Task: estimate the EAM (force field) result for Ag4Al7 (space group C2/m).
Answer: unit cell volume (22 atoms) 366.6 Å³

Q: What does PBEsol give for Na2AgTlBr2Cl4 (space group P1)?
A: The unit cell volume is 260.9 Å³ and the number of formula units Z is 1.

Q: What does PET-OMAD-S (machine-learned potential) give for W6ZnSiSe6 (space group P-6)?
A: The unit cell volume (14 atoms) is 257.4 Å³.

Task: estimate the HSE06+D3 result for WMoSe2Te2 (space group C2/m).
Answer: unit cell volume 537.2 Å³ and number of formula units Z 4

Task: estimate the HSE06 result for rock-salt yttrium monosulfide (space group Fm-3m).
Answer: unit cell volume 166.6 Å³ and number of formula units Z 4

Task: estimate the r2SCAN+rVV10 result for AgCdPS4 (space group I-4).
Answer: unit cell volume 333.5 Å³, number of formula units Z 2 and volume per atom 23.82 Å³

Q: What does r2SCAN give for barium hydride chloride (BaHCl) (space group P4/nmm)?
A: The unit cell volume (Z = 2) is 140.2 Å³.

Q: What does r2SCAN give for Hf5Ti2B2 (space group P2_1)?
A: The unit cell volume (18 atoms) is 309.8 Å³ and the volume per atom is 17.21 Å³.

Task: estimate the r2SCAN result for KHg2 (space group Fmmm).
Answer: unit cell volume (48 atoms) 1526 Å³

Q: What does r2SCAN+D3(BJ) give for BeCu2GeTeSe3 (space group P1)?
A: The unit cell volume is 169.2 Å³ and the number of atoms in the cell is 8.

Q: What does r2SCAN give for PtNi3 (space group R-3m)?
A: The unit cell volume (hexagonal axes) is 142.7 Å³, the number of atoms in the cell is 12 and the volume per atom is 11.90 Å³.

Q: What does PBEsol give for Cd5ZnSe4Te2 (space group P3m1)?
A: The unit cell volume (Z = 1) is 349.0 Å³.

Q: What does r2SCAN give for KNa3Li4(O2)4 (space group P-3m1)?
A: The unit cell volume is 170.7 Å³ and the number of atoms in the cell is 16.

Task: estimate the r2SCAN result for Ca3Hg2As3P (space group Cm).
Answer: unit cell volume 425.5 Å³ and number of atoms in the cell 18

Q: What does PBEsol give for In3GaAl2P6 (space group C222)?
A: The unit cell volume is 545.1 Å³ and the number of atoms in the cell is 24.

Q: What does rSCAN give for VRh2Ga (space group Fm-3m)?
A: The unit cell volume (Z = 4) is 219.6 Å³ and the volume per atom is 13.72 Å³.